DFT results

With r²SCAN+rVV10, we obtain for HgZnSe$_{2}$ (Pna2$_{1}$) a Pugh ratio (K/G) of 3.06, a v$_{l}$ of 3.53 km s⁻¹, a v$_{t}$ of 1.68 km s⁻¹, an average sound speed v$_{avg}$ of 1.89 km s⁻¹, a characteristic Debye temperature Θ of 192 K and a lower limit of lattice thermal conductivity of 0.44 W/m-K.
With HSE06, we obtain for Ag$_{2}$In$_{2}$TeS$_{3}$(001) (C2) (terminated by Ag over Te, from the bulk band edges) a surface ionisation energy of 5.83 eV.
Calculations on Mn2SbN (P-6m2) with HSEsol (remark: not the ground state) yield a calculated VBM–CBM gap of 0.00 eV.
Calculations on Sr$_{3}$CePu$_{2}$N$_{6}$ (C2/m) with r2SCAN yield a m$_{h}$* (20° from a) of 0.76 m_e, a m*$_{h}$,b of 1.6 m_e and a m* of holes at 20° from the normal to (001) of 3.3 m_e.
With r2SCAN, we obtain for La$_{3}$Ga$_{2}$Ge$_{3}$ (Cmcm) a mean atomic volume of 24.1 Å³/atom.
With r2SCAN, we obtain for CaIrIn$_{3}$ (Pnma) an unscreened plasma frequency of 3.75 eV, a √⟨v_F²⟩ of 5.16 ×10⁵ m/s, a ρλ of 19.4 ×10⁻¹⁶ Ω m², a minimum unscreened plasma frequency of 2.84 eV, a largest intraband plasma frequency of 4.77 eV and a resistivity × MFP along the best axis of 12.1 ×10⁻¹⁶ Ω m².
Calculations on HfTaGa (P4/nmm) with HSE06 (remark: doubtful: it includes the strain energy of another functional's geometry) yield an E$_{f}$ of -0.40 eV/atom.
Calculations on MnRu$_{4}$Si$_{3}$ (I4/mmm) (lattice parameters set to MnRu$_{4}$Ge$_{3}$ values) with MACE-MPA-0 (machine-learned potential) yield a bulk modulus of 181 GPa.
Calculations on Ba$_{3}$CaS$_{4}$ (P4/mmm) with PET-OMAD-S+D3(BJ) (machine-learned potential) yield a minimum optical phonon frequency ω$_{min}$ at the Γ point (imaginary modes negative) of 43.14 1/cm.
With r²SCAN+rVV10 with HSE06 band edges, we obtain for the WSSe/WSeS vdW heterojunction (remark: this method failed a lab check: barrier for holes) an E$_{v}$(WSeS) - E$_{v}$(WSSe) of -0.659 eV.
Calculations on a Lu-on-Y substitution (LuY) in YIr$_{2}$GaSi (P4/nmm) (on 1 of 8 sublattice sites) with HSE06 yield a ΔE$_{sub}$ of 0.01 eV.
Calculations on a 2D sheet of bismuth selenide bromide (BiSeBr) (P3m1) (2 ML) with LDA yield a cleavage energy E$_{cl}$ of 0.19 J/m².
With r2SCAN, we obtain for ZnIrF$_{6}$(01$\bar{1}$2) (R$\bar{3}$) (terminated by F over 2 F, from the bulk band edges) a surface ionisation energy of 7.67 eV.
Calculations on HfZr5N6 (P4/mmm) with WC yield an electronic DOS in a window of about ±0.4 eV centered on the Fermi energy of 0.316 states/eV per atom.
With r2SCAN, we obtain for the (10-11) surface of Sr14Al8Ge3 (R-3) (ending in SrAl (out of Sr3Al2) over Al, from the bulk band edges) a surface ionisation energy of 2.89 eV.
With HSE06 + SOC, we obtain for free holes in LaAg$_{2}$BiO$_{2}$Se$_{2}$ (P4mm) a Seebeck coefficient α for a doping density of 1e+18/cm³ at 900 K of 237 uV/K, a Seebeck coefficient α for a doping density of 1e+19/cm³ at 900 K of 559 uV/K, a Seebeck coefficient α for a doping density of 1e+20/cm³ at 900 K of 372 uV/K and a Seebeck coefficient α for a doping density of 1e+21/cm³ at 900 K of 177 uV/K.
Calculations on Sc$_{7}$Pt$_{2}$Se$_{2}$ (Imm2) with r2SCAN yield an unscreened plasma frequency of 2.12 eV, a √⟨v_F²⟩ of 2.23 ×10⁵ m/s, a ρλ of 26.1 ×10⁻¹⁶ Ω m², a minimum unscreened plasma frequency of 0.85 eV, a largest intraband plasma frequency of 3.37 eV and a resistivity × MFP along the best axis of 10.8 ×10⁻¹⁶ Ω m².
Calculations on Ca2CuAuN (P21/m) with r2SCAN yield an unsigned quadrupole coupling constant (QCC) of N of 1.21 MHz and a position of the highest-frequency peak in the nitrogen NQR spectrum of 0.997 MHz.
Calculations on NdPaC$_{2}$ (I4$_{1}$/amd) with HSE06 yield a mean atomic volume of 17.6 Å³/atom.
With HSE06, we obtain for interstitial La in LaTa3O9 (C2/m) (remark: further charges may be stable) a (3+/2+) defect level above the top of the valence band of 3.79 eV, a (3+/2+) defect level below the bottom of the conduction band of 0.00 eV, a (2+/1+) defect level above the top of the valence band of 3.79 eV, a (2+/1+) defect level below the bottom of the conduction band of 0.00 eV, a (1+/0) defect level above the top of the valence band of 3.79 eV and a donor ionization energy (1+/0) of 0.00 eV.
With SevenNet-0 (machine-learned potential), we obtain for Ga$_{3}$Al$_{5}$N$_{7}$P (P3m1) (+2.25% [1$\bar{1}$00]/[0001] shear strain) a ΔE vs. the undeformed cell of 1.159 meV atom⁻¹ and a shearing stress of 1.374 GPa.
Calculations on Ti$_{4}$Se$_{5}$Te$_{3}$ (P3m1) (lattice parameters set to Mo$_{4}$Se$_{5}$Te$_{3}$ values) with BEEF-vdW yield a calculated VBM–CBM gap of 0.00 eV.
Calculations on C on N's site in Zr3O3N2 (Cmcm) with r²SCAN with HSE06 band edges (remark: further charges may be stable) yield a (3+/1-) defect level above the top of the valence band of 1.60 eV and a (3+/1-) defect level below the bottom of the conduction band of 2.48 eV.
Calculations on Mg$_{5}$ZnN$_{4}$ (Pmmn) with r2SCAN yield a specific heat capacity at constant volume c$_{V}$ (T = 298 K) of 0.779 J/g·K.